DFT results

Ag5SnSe5 (C2/m, No. 12) by DFT-r2SCAN → main component Vzz of the EFG tensor at Sn -7.19 ×10²¹ V/m², EFG asymmetry parameter η at the Sn site 0.87
RbTlTiO3 (Cmcm) by DFT-r2SCAN → dNN(Ti–O) 1.74 Å, dNN(Tl–O) 2.48 Å, dNN(Rb–O) 2.99 Å
MnFeIr2Co2Pb2 (P-4m2, No. 115) by DFT-PBEsol → magnetic moment 1.3 μB per atom
SmFe4Al8 (I4/mmm) by DFT-r2SCAN → main component Vzz of the EFG tensor at Fe -2.37 ×10²¹ V/m², EFG asymmetry parameter η at the Fe site 0.27
AgZn2Te3 (Cc, No. 9) by r²SCAN+rVV10 → Te 5p orbital occupancy per atom 4.9, centre of gravity of the occupied Te 5p states with respect to the Fermi energy -2.30 eV
CoMnO2(BO3) (P2_1/c, No. 14) by r²SCAN+U → magnetic moment 0.4 μB per atom
Li8YO6 (R-3) by DFT-HSE06 → largest sphere-integrated O moment magnitude 0.16 Bohr magnetons
La3Ru3Al (Cmcm, No. 63) by DFT-r2SCAN → optical reflectivity R at 450 nm 58 %, optical reflectivity R at 550 nm 58 %, optical reflectivity R at 633 nm 58 %, optical reflectivity R at 650 nm 58 %